crystal  space group  theory  remark  result
Mn2NiPtSi2  Pmc21, #26  r²SCAN  -  net magnetic moment 6.38 μB/formula unit
Pb4SnTe5  I4/mmm, #139  r2SCAN+rVV10  -  net magnetic moment 0.00 μB per formula unit
ZrF3 (zirconium(III) fluoride)  P4/ncc, #130  r²SCAN  -  magnetic moment 0.00 μB per formula unit
Ni2ZrAl  Fm-3m  GGA-PBE  -  magnetic moment 0.00 μB per formula unit
Ge(SO4)2 (germanium(IV) sulfate)  P21/c, #14  HSE  -  total magnetic moment 0.00 μB per formula unit
Er2Fe2Tl  Cmmm, #65  r²SCAN  4f moments left out  net moment 3.93 μB/formula unit
defect stannite zinc selenogallate  -  HSEsol  -  magnetic moment 0.00 μB per formula unit
La3ONSe2  C2/m, #12  HSE  -  magnetic moment 0.00 μB per formula unit
AgRhTe4  P2/m  r²SCAN  -  magnetic moment per formula unit 0.00 μB
Cs3Au2F9  C2/m, #12  r²SCAN  -  magnetic moment 0.00 μB per formula unit
Ag2InIrO4  P-31m, #162  HSE  -  net magnetic moment 0.00 μB/formula unit
CsMn2SbBr2  Cm, #8  r²SCAN  the magnetic order is undecided  total magnetic moment per formula unit 3.10 μB
Cs2Ag2USe4  C2/m  r2SCAN+rVV10  -  net magnetic moment 0.00 μB per formula unit
NdRh2P2  P4/nmm, #129  LDA  other calculations of this phase find no net moment  net moment 3.57 μB/formula unit
Ni2Ir5Au2  P-3m1  r²SCAN  the magnetic order is undecided  total spin moment 0.00 μB/formula unit
TaVSe5  Pmc21, #26  LAK  another spin order may be lower  total magnetic moment per formula unit 0.69 μB
Mg2NiGa  F-43m, #216  r²SCAN  -  net moment 0.00 μB/formula unit
Bi2O2Se (bismuth oxyselenide)  I4/mmm, #139  HSEsol  -  net moment 0.00 μB/formula unit
hexagonal gadolinium trihydroxide  -  r2SCAN+rVV10  -  total magnetic moment 0.00 μB per formula unit
ScMn2Pt4Ga  Cmmm  GGA-PBE  -  total spin moment per formula unit 0.00 μB
NiRu2Rh2  C2/c, #15  r²SCAN  -  total spin moment 0.98 μB/formula unit
Bi3(C2O4)2Cl5  P1  r2SCAN+D4  -  net magnetic moment 0.00 μB per formula unit
ThZnAsN  R-3m  r2SCAN+rVV10  -  net magnetic moment 0.00 μB per formula unit
Y9Sn4Se10  Cm  r²SCAN  -  net magnetic moment 0.00 μB/formula unit
CsCl-type ruthenium monoaluminide  -  GGA-PBEsol  -  total spin moment per formula unit 0.00 μB
Cs4Zr12C9O6  P-3  r2SCAN+rVV10  -  total spin moment per formula unit 0.00 μB
KSeO2Cl  P21/m, #11  r²SCAN  -  net moment 0.00 μB per formula unit
Th2C  R-3m  r2SCAN+rVV10  -  total spin moment 0.16 μB/formula unit
rutile NbO2  P42/mnm  r²SCAN  -  total magnetic moment 0.00 μB/formula unit
CsSrI3 (cesium strontium iodide)  Cmcm, #63  r²SCAN  -  total magnetic moment per formula unit 0.00 μB
RhC4N3  Fmmm, #69  r2SCAN+rVV10  -  net moment per formula unit 0.00 μB
V2IrB2  Cmmm, #65  r²SCAN  -  magnetic moment 0.00 μB per formula unit